Computed values

compound & space group & case & method & remark & result \\
\hline
AlGaCuO$_{4}$ & P4$_{1}$22 & - & r²SCAN+U & - & largest spin moment within a sphere 0.72 μB; best other order less best altermagnet -14 meV per magnetic atom \\
Zn$_{4}$ZrCa$_{3}$ & P4/mmm & - & DFT (r2SCAN) & - & shear modulus 31.6 GPa; Young's modulus 78.1 GPa; Poisson ratio 0.24; density 4.37 g/cm³; hydrostatic bulk modulus 49.3 GPa; universal anisotropy index 0.65 \\
Hf$_{2}$ON$_{2}$ & P1 & carbon on the oxygen site, site 1a at 0.22 0.74 0.21, in the growth that favours it most & r²SCAN with HSE06 band edges & further charges may be stable & formation energy with Fermi level at valence band top (charge +4) -2.30 eV; formation energy with Fermi level at valence band top (charge +3) -0.42 eV; formation energy with Fermi level at valence band top (charge +2) 1.04 eV; formation energy with Fermi level at valence band top (charge +1) 2.43 eV; formation energy with Fermi level at valence band top (charge 0) 4.05 eV; formation energy with Fermi level at valence band top (charge -1) 5.15 eV \\
PdMnTiZr & P4mm & - & BEEF-vdW & - & density of states within about 0.4 eV of the Fermi level 0.823 states/eV per atom \\